First-principles data

Crystal & Space group & Method & Result \\
\hline
BaMg2Ag4Zn & R-3m & r²SCAN & elastic constant (C11) 80.9 GPa; elastic constant (C12) 33.2 GPa; elastic constant (C13) 31.2 GPa; elastic constant (C33) 71.5 GPa; elastic constant (C44) 7.2 GPa; elastic constant (C14) -9.4 GPa \\
ZrMnAl & Amm2, orthorhombic & r²SCAN & elastic constant (C11) 216 GPa; elastic constant (C12) 36.6 GPa; elastic constant (C13) 50.2 GPa; elastic constant (C22) 216 GPa; elastic constant (C23) 33.7 GPa; elastic constant (C33) 206 GPa \\
C14H11ErN2O11 & P-1, No. 2 & r2SCAN+rVV10 & elastic constant (C11) 120 GPa; elastic constant (C12) 17.4 GPa; elastic constant (C13) 25.9 GPa; elastic constant (C22) 46.9 GPa; elastic constant (C23) 16.0 GPa; elastic constant (C33) 37.1 GPa \\
V$_8$Sn & I4/mmm, tetragonal & r²SCAN & elastic constant (C11) 237 GPa; elastic constant (C12) 148 GPa; elastic constant (C13) 110 GPa; elastic constant (C33) 256 GPa; elastic constant (C44) 69.0 GPa; elastic constant (C66) 65.0 GPa \\
HfTiN$_2$ & P6$_3$/mmc, hexagonal & r²SCAN & elastic constant (C11) 531 GPa; elastic constant (C12) 138 GPa; elastic constant (C13) 125 GPa; elastic constant (C33) 556 GPa; elastic constant (C44) 169 GPa \\
ZnGa$_3$ON$_3$ & P1, triclinic & r²SCAN & elastic constant (C24) -1.0 GPa; elastic constant (C25) 0.0 GPa; elastic constant (C26) -0.1 GPa; elastic constant (C34) -3.5 GPa; elastic constant (C35) 0.1 GPa; elastic constant (C36) -0.3 GPa \\
VOF2 & P1 & r2SCAN+U & elastic constant (C11) 76.0 GPa; elastic constant (C12) -29.1 GPa; elastic constant (C13) 24.8 GPa; elastic constant (C22) 79.5 GPa; elastic constant (C23) 26.8 GPa; elastic constant (C33) 130 GPa \\
AgCd2GaSe4 & I-42m & r2SCAN+rVV10 and r2SCAN & elastic constant (C11) 71.4 GPa; elastic constant (C12) 51.5 GPa; elastic constant (C13) 51.1 GPa; elastic constant (C33) 65.5 GPa; elastic constant (C44) 22.0 GPa; elastic constant (C66) 23.4 GPa \\
V$_3$Ni$_2$Rh$_3$ & Immm, orthorhombic & r²SCAN & elastic constant (C11) 336 GPa; elastic constant (C12) 205 GPa; elastic constant (C13) 183 GPa; elastic constant (C22) 295 GPa; elastic constant (C23) 183 GPa; elastic constant (C33) 320 GPa \\
Ba$_2$TaNb$_4$O$_9$ & P4/mmm, tetragonal & r²SCAN & elastic constant (C11) 427 GPa; elastic constant (C12) 96.4 GPa; elastic constant (C13) 101 GPa; elastic constant (C33) 310 GPa; elastic constant (C44) 99.5 GPa; elastic constant (C66) 111 GPa \\
La$_6$RhO$_{12}$ & R$\bar{3}$, rhombohedral & r²SCAN & elastic constant (C15) -1.9 GPa \\
BiNiSe & Pmn2$_1$, orthorhombic & r²SCAN & elastic constant (C11) 131 GPa; elastic constant (C12) 60.1 GPa; elastic constant (C13) 45.5 GPa; elastic constant (C22) 133 GPa; elastic constant (C23) 59.8 GPa; elastic constant (C33) 142 GPa \\